Computed values

crystal; space group; method; result
Ga5PdU; P4/mmm; DFT (r2SCAN); "Pd-site Vzz -4.79 ×10²¹ V/m²; Pd quadrupolar asymmetry parameter ηQ 0.00; size of the Pd NMR quadrupolar coupling CQ 76.4 MHz; highest nuclear quadrupole resonance frequency of palladium 22.9 MHz"
Hf2NiGa3; Cm; DFT (r2SCAN); "Ni-site Vzz -1.63 ×10²¹ V/m²; Ni quadrupolar asymmetry parameter ηQ 0.57; size of the Ni NMR quadrupolar coupling CQ 6.38 MHz; highest nuclear quadrupole resonance frequency of nickel 3.35 MHz"
Ge3BF9; P21/c; r2SCAN+rVV10; "B-site Vzz -0.34 ×10²¹ V/m²; B quadrupolar asymmetry parameter ηQ 0.91; size of the B NMR quadrupolar coupling CQ 0.337 MHz; highest nuclear quadrupole resonance frequency of boron 0.190 MHz"
C6H11BrN2O; P-1; r2SCAN+rVV10; "O-site Vzz -15.0 ×10²¹ V/m²; O quadrupolar asymmetry parameter ηQ 0.76; size of the O NMR quadrupolar coupling CQ 9.26 MHz; highest nuclear quadrupole resonance frequency of oxygen 2.55 MHz; Br-site Vzz -1.95 ×10²¹ V/m²; Br quadrupolar asymmetry parameter ηQ 0.91"
C7H14NNaO9P2; P-1; r2SCAN+rVV10; "Na-site Vzz 0.81 ×10²¹ V/m²; Na quadrupolar asymmetry parameter ηQ 0.55; size of the Na NMR quadrupolar coupling CQ 2.05 MHz; highest nuclear quadrupole resonance frequency of sodium 1.07 MHz; N-site Vzz -2.65 ×10²¹ V/m²; N quadrupolar asymmetry parameter ηQ 0.66"
Ga2Ta5Ge; I4/mcm; DFT (r2SCAN); "Ga-site Vzz 4.39 ×10²¹ V/m²; Ga quadrupolar asymmetry parameter ηQ 0.97; size of the Ga NMR quadrupolar coupling CQ 18.1 MHz; highest nuclear quadrupole resonance frequency of gallium 10.4 MHz; Ge-site Vzz 3.93 ×10²¹ V/m²; Ge quadrupolar asymmetry parameter ηQ 0.00"
Rh2La2Sb; Immm; DFT (r2SCAN); "Sb-site Vzz -17.4 ×10²¹ V/m²; Sb quadrupolar asymmetry parameter ηQ 0.02; size of the Sb NMR quadrupolar coupling CQ 228 MHz; highest nuclear quadrupole resonance frequency of antimony 68.4 MHz"
YScSi2O7; C2; DFT (r2SCAN); "Si-site Vzz 2.24 ×10²¹ V/m²; Si quadrupolar asymmetry parameter ηQ 0.48"
SnPdSm; Pnma; DFT (r2SCAN); "Pd-site Vzz 4.56 ×10²¹ V/m²; Pd quadrupolar asymmetry parameter ηQ 0.44; size of the Pd NMR quadrupolar coupling CQ 72.7 MHz; highest nuclear quadrupole resonance frequency of palladium 21.1 MHz; Sn-site Vzz 10.7 ×10²¹ V/m²; Sn quadrupolar asymmetry parameter ηQ 0.04"
Re2Sc; P63/mmc; DFT (r2SCAN); "Sc-site Vzz 0.13 ×10²¹ V/m²; Sc quadrupolar asymmetry parameter ηQ 0.00; size of the Sc NMR quadrupolar coupling CQ 0.689 MHz; highest nuclear quadrupole resonance frequency of scandium 0.148 MHz"
InAuZr4C2; P-6m2; DFT (r2SCAN); "In-site Vzz -28.0 ×10²¹ V/m²; In quadrupolar asymmetry parameter ηQ 0.00; size of the In NMR quadrupolar coupling CQ 522 MHz; highest nuclear quadrupole resonance frequency of indium 87.0 MHz; C quadrupolar asymmetry parameter ηQ 0.00"
Ca2Y3Si3O13; P63/m; DFT (r2SCAN); "Si-site Vzz -1.29 ×10²¹ V/m²; Si quadrupolar asymmetry parameter ηQ 0.98"
PtCoCaGe2; I-4m2; DFT (r2SCAN); "Ca-site Vzz -1.21 ×10²¹ V/m²; Ca quadrupolar asymmetry parameter ηQ 0.03; size of the Ca NMR quadrupolar coupling CQ 1.19 MHz; highest nuclear quadrupole resonance frequency of calcium 0.256 MHz; Co quadrupolar asymmetry parameter ηQ 0.14"
Rh2LaB2; Fddd; DFT (r2SCAN); "B-site Vzz -0.90 ×10²¹ V/m²; B quadrupolar asymmetry parameter ηQ 1; size of the B NMR quadrupolar coupling CQ 0.879 MHz; highest nuclear quadrupole resonance frequency of boron 0.507 MHz"
Rb4CuF7; C2/m; DFT (r2SCAN); "Cu-site Vzz 11.4 ×10²¹ V/m²; Cu quadrupolar asymmetry parameter ηQ 0.13; size of the Cu NMR quadrupolar coupling CQ 60.7 MHz; highest nuclear quadrupole resonance frequency of copper 30.4 MHz"
La3PdGa10; Pmmm; DFT (r2SCAN); "Pd-site Vzz 1.13 ×10²¹ V/m²; Pd quadrupolar asymmetry parameter ηQ 0.52; size of the Pd NMR quadrupolar coupling CQ 18.0 MHz; highest nuclear quadrupole resonance frequency of palladium 5.15 MHz"
ScTi2N; Cmmm; DFT (r2SCAN); "Sc-site Vzz -1.77 ×10²¹ V/m²; Sc quadrupolar asymmetry parameter ηQ 0.09; size of the Sc NMR quadrupolar coupling CQ 9.39 MHz; highest nuclear quadrupole resonance frequency of scandium 2.01 MHz; Ti-site Vzz 6.93 ×10²¹ V/m²; Ti quadrupolar asymmetry parameter ηQ 0.30"
AgBiSCl2; Cmcm; DFT (r2SCAN); "Ag-site Vzz -16.3 ×10²¹ V/m²; Ag quadrupolar asymmetry parameter ηQ 0.14; Bi-site Vzz 42.6 ×10²¹ V/m²; Bi quadrupolar asymmetry parameter ηQ 0.24; size of the Bi NMR quadrupolar coupling CQ 435 MHz; highest nuclear quadrupole resonance frequency of bismuth 72.2 MHz"
Tl2NaAsCl6; R-3; r2SCAN+rVV10; "As-site Vzz 0.023 ×10²¹ V/m²; As quadrupolar asymmetry parameter ηQ 0.00; size of the As NMR quadrupolar coupling CQ 0.169 MHz; highest nuclear quadrupole resonance frequency of arsenic 0.085 MHz; Cl-site Vzz 12.3 ×10²¹ V/m²; Cl quadrupolar asymmetry parameter ηQ 0.02"
C12H12Ag2N8Zn; P-421c; r2SCAN+rVV10; "Ag-site Vzz -26.6 ×10²¹ V/m²; Ag quadrupolar asymmetry parameter ηQ 0.16; Zn-site Vzz 1.01 ×10²¹ V/m²; Zn quadrupolar asymmetry parameter ηQ 0.00; size of the Zn NMR quadrupolar coupling CQ 2.97 MHz; highest nuclear quadrupole resonance frequency of zinc 0.890 MHz"
Sn3CuBa2; Fmmm; DFT (r2SCAN); "Cu-site Vzz 3.60 ×10²¹ V/m²; Cu quadrupolar asymmetry parameter ηQ 0.05; size of the Cu NMR quadrupolar coupling CQ 19.1 MHz; highest nuclear quadrupole resonance frequency of copper 9.57 MHz"
SnAlPb2S5; Cmc21; DFT (r2SCAN); "Al-site Vzz -1.24 ×10²¹ V/m²; Al quadrupolar asymmetry parameter ηQ 0.63; size of the Al NMR quadrupolar coupling CQ 4.41 MHz; highest nuclear quadrupole resonance frequency of aluminum 1.24 MHz; Sn-site Vzz -1.48 ×10²¹ V/m²; Sn quadrupolar asymmetry parameter ηQ 0.83"
Fe3Co; Imma; DFT (r2SCAN); "Co-site Vzz -1.53 ×10²¹ V/m²; Co quadrupolar asymmetry parameter ηQ 0.19; size of the Co NMR quadrupolar coupling CQ 15.5 MHz; highest nuclear quadrupole resonance frequency of cobalt 3.31 MHz"
TiCe8S17; C2/m; DFT (r2SCAN); "Ti-site Vzz -1.79 ×10²¹ V/m²; Ti quadrupolar asymmetry parameter ηQ 0.58; size of the Ti NMR quadrupolar coupling CQ 10.7 MHz; highest nuclear quadrupole resonance frequency of titanium 2.21 MHz"